formula; symmetry; theory; remark; result
epsilon1-Cu3Ge; Pmmn; r2SCAN meta-GGA; -; "width of the hyperbolic energy window 0.00 eV; metric chroma (C*) 6; lightness L* 78; colour coordinate a* -1; CIE b* -6; minimum plasma energy over polarizations 6.41 eV"
BaGaN; Pmma; r2SCAN+rVV10; -; "450 nm reflectance 23 %; 550 nm reflectance 27 %; 633 nm reflectance 25 %; 650 nm reflectance 24 %"
YSc2Al9; P4/mmm; r2SCAN meta-GGA; -; "elastic modulus c11 189 GPa; elastic modulus c12 39.4 GPa; elastic modulus c13 40.0 GPa; elastic modulus c33 188 GPa; elastic modulus c44 77.7 GPa; elastic modulus c66 77.1 GPa"
ZrZn on InGaP2(001); -; r2SCAN meta-GGA; -; interfacial energy γ -0.52 J m⁻²
C10H4CuN5O2; P-1; r2SCAN+rVV10 shifted to the HSE06 gap; -; "calculated absorption threshold measured from the band-gap energy 0.05 eV; direct optical absorption onset E_onset at 10 μm⁻¹ 2.14 eV; η_max of an ideal 0.5 μm thick solar cell (direct transitions only) 23.4 %"
LaRu2SbN; Cmcm; r2SCAN meta-GGA; -; "mean Bader effective charge QB of La 1.64 e; mean Bader effective charge QB of Ru -0.17 e; mean Bader effective charge QB of Sb -0.06 e; mean Bader effective charge QB of N -1.23 e"
LiLuPdGe; F-43m; MS1; -; directional harmonic mean hole mass ⟨1/mh*⟩⁻¹ 0.218 mₑ
γ-MoC; P-6m2; TM; -; "electronic density of states near the Fermi level (within about 0.2 eV) 0.205 states/eV per atom; ⟨vF⟩ 5.672 10⁵ m/s"
AgCoS2; R-3m; r2SCAN with spin–orbit coupling; The undoped crystal's own electrons and holes change the coefficient by 10 μV/K or more up to 10¹⁹ per cm³ at 600 K and up to 10²⁰ at 900 K, and the second set's often at heavier doping and lower temperature too. Those values, of which some even have their sign reversed, hang on the gap, and on giving electrons and holes the same relaxation time. r2SCAN usually makes a gap too narrow. HSE06 gives these bands a gap of 1.23 eV; "intrinsic Seebeck coefficient at 300 K with DOS scattering -848 uV/K; intrinsic Seebeck coefficient at 600 K with DOS scattering -485 uV/K; intrinsic Seebeck coefficient at 900 K with DOS scattering -348 uV/K"
ZrSeS; P2_1/m; r2SCAN+rVV10; -; "Zr-projected mean phonon frequency 152 1/cm; Se-projected mean phonon frequency 149 1/cm; S-projected mean phonon frequency 250 1/cm"
ZnSe(001) with a Pd2Ga overlayer; -; r2SCAN meta-GGA; -; interfacial energy γ 1.05 J m⁻²
Zn(0001) on NbSi2(11−21) (C40 structure); -; r2SCAN+rVV10; -; "work of separation W_sep 2.29 J m⁻²; equilibrium contact angle 0 degrees; interface spacing 1.86 Å"